DFT results

crystal; symmetry; method; result
AgCu2SbS4; Pmn21; DFT (r2SCAN); unit cell volume (16 atoms) 333.6 Å³
MgAlInSnO6; R3, no. 146; MACE-MPA-0 (machine-learned potential); "conventional cell volume (hexagonal axes, Z = 3) 338.2 Å³; volume per atom 11.27 Å³"
WTiSn2Se8; C2/m; DFT (r2SCAN); "conventional cell volume 617.3 Å³; number of atoms in the cell 24; volume per atom 25.72 Å³"
Ti3Mo3Ga2; Pmm2, no. 25; DFT (r2SCAN); "cell volume 124.0 Å³; number of formula units Z 1; volume per atom 15.50 Å³"
Ti2WNiSi4; Pm, no. 6; MACE-MPA-0 (machine-learned potential); "unit cell volume 109.8 Å³; number of atoms in the cell 8; volume per atom 13.72 Å³"
NaZnAsO4; I-4; r²SCAN-L; "unit cell volume (Z = 2) 207.9 Å³; volume per atom 14.85 Å³"
InGaS3; Cmc2_1, no. 36; r²SCAN+rVV10; unit-cell volume (20 atoms) 445.8 Å³
WRu5Si4; P4/mmm; BEEF-vdW; volume of the conventional unit cell (10 atoms) 131.2 Å³
ZrS2; Pca2_1, no. 29; DFT (PBEsol); "unit-cell volume 233.3 Å³; number of atoms in the cell 12"
NiAlS2; Cmmm, no. 65; DFT (r2SCAN); "cell volume V 297.8 Å³; number of atoms in the cell 16"
K2SrIn7; Cmcm, no. 63; DFT (r2SCAN); unit-cell volume (Z = 4) 1208 Å³
Sr3PCl3; Pm-3m, no. 221; DFT (LDA); unit cell volume (7 atoms) 202.1 Å³
Sc2CrH6; Fm-3m, no. 225; hybrid DFT (HSE06); "unit-cell volume 275.7 Å³; number of formula units Z 4"
Fe3O4; Imma; hybrid DFT (HSE06); "unit cell volume 297.9 Å³; number of formula units Z 4; volume per atom 10.64 Å³"
Sn5Ge2Si3; R3m, no. 160; PET-MAD-S 1.6 (machine-learned potential); "unit-cell volume (hexagonal axes) 839.7 Å³; number of formula units Z 3"
antifluorite Li2Se; Fm-3m; DFT (PBEsol); unit cell volume (12 atoms) 210.3 Å³
Na2HPO3·5H2O; Pmn2_1, no. 31; DFT (r2SCAN); "volume of the conventional unit cell (Z = 2) 414.9 Å³; volume per atom 9.430 Å³"
CuPt-ordered Ga2PAs; R3m; GFN1-xTB (tight binding); "unit-cell volume (hexagonal axes) 277.9 Å³; number of formula units Z 3"
polar Dion–Jacobson phase CsNdNb2O7; -; DFT (r2SCAN); volume of the unit cell (Z = 2) 337.5 Å³
Mn5Si3-type Ti5Si3; -; OFR2; "volume of the conventional unit cell 242.2 Å³; number of formula units Z 2"
NaLiAg2S2; P-4m2; r²SCAN+rVV10; "conventional cell volume 113.3 Å³; number of formula units Z 1"
C12H16Cl2N2O; P-1, no. 2; r²SCAN+rVV10; "unit-cell volume 642.2 Å³; number of atoms in the cell 66"
ReTcC; P63mc; DFT (r2SCAN); cell volume V (Z = 2) 68.34 Å³
Cr3GeN; P-42_1m, no. 113; DFT (PBEsol); unit cell volume (10 atoms) 108.1 Å³